DFT results

With PET-MAD-S 1.6 (machine-learned potential), we obtain for the indium gallium aluminum arsenide InGa2Al2As5 in R3m, rhombohedral a conventional cell volume (hexagonal axes, 30 atoms) of 718.4 Å³. With r²SCAN+rVV10, we obtain for InAsTe3 in P21/m, monoclinic a conventional cell volume (10 atoms) of 300.9 Å³.